Simulation summary

We ran r²SCAN on In₂Ir₄EuGe₄ [I-42m, no. 121] and found that its per-atom electron population of the occupied Eu(5d) states is 1.8, its occupied Eu 5d band centre relative to the VBM is -3.58 eV, its per-atom electron population of the occupied Eu(4f) states is 6.8, its occupied Eu 4f band centre relative to the VBM is -0.22 eV, its per-atom electron population of the occupied Ir(5d) states is 8.1 and its occupied Ir 5d band centre relative to the VBM is -3.28 eV. When AgAsO3 [C2/c] is calculated with r²SCAN, the per-atom electron population of the occupied Ag(4d) states is 9.9, the occupied Ag 4d band centre relative to the VBM is -1.36 eV, the per-atom electron population of the occupied As(4s) states is 0.6, the occupied As 4s band centre relative to the VBM is -10.06 eV, the per-atom electron population of the occupied As(4p) states is 1.2 and the occupied As 4p band centre relative to the VBM is -6.15 eV.